Within r²SCAN, hexagonal HfScHo2B8 (space group P6/mmm) is found to have a unit-cell volume of 130.3 Å³, a number of formula units Z of 1 and a volume per atom of 10.86 Å³.
Within PBE, tetragonal SnIr2La5 (space group I4/mcm) is found to have a cell volume V (32 atoms) of 941.1 Å³.
Within rev-vdW-DF2, CdCl2-type nickel dichloride is found to have a cell volume (hexagonal axes, Z = 3) of 175.3 Å³ and a volume per atom of 19.48 Å³.
trigonal GaB2AsSb2 (space group P3m1) was studied in PBE, where its unit-cell volume equals 121.5 Å³ and its number of atoms in the cell equals 6.